Calculated properties

| compound | method | remark | result |
|---|---|---|---|
| AuSn with 2/10 substitution of Au atoms by Pt and 5/10 substitution of Sn atoms by Pb | r2SCAN | - | volume change on forming from the elements 1.44 %; heat of formation -0.215 eV/atom; energy above competing phases 0.012 eV/atom |
| Cu10Sn3 with 6/20 substitution of Cu atoms by Co and 3/6 substitution of Sn atoms by Al | r2SCAN | it fails the test of stability | volume change on forming from the elements -5.24 %; heat of formation -0.01024 eV/atom; energy above competing phases 0.12 eV/atom |
| CoSn3 | r2SCAN | - | volume change on forming from the elements -11.6 %; heat of formation -1.168 kJ/mol; energy above competing phases 1.16 kJ/mol |
| Pd2In3 in which bismuth replaces 4 of 12 indium atoms | r2SCAN | it fails the test of stability | volume change on forming from the elements -8.81 %; heat of formation -0.3886 eV/atom; energy above competing phases 0.0701 eV/atom |